DFT results

When Ti2SnN [P63/mmc] is calculated with r²SCAN+DMFT at 600 K with no U on the anions, the DMFT optical conductivity integrated up to 0.5 eV, normalized to the band-structure value is 94 %, the DMFT-calculated visible light transmission (VLT) through a 10 nm metal layer is 29 %, the flat-surface solar absorptivity calculated by DMFT is 41.3 %, the α_DMFT(λ = 5000 nm) is 47.0 per μm, the 5000 nm optical reflectivity within DMFT is 93 % and the paramagnetic gap from the DMFT optics calculation is 0.0 eV.